First-principles data

PET-MAD-S 1.6 (machine-learned potential) run on (001)-oriented AlMo surface (Fd-3m), 4.6 Å film finished: surface energy γ = 2.57 J/m^2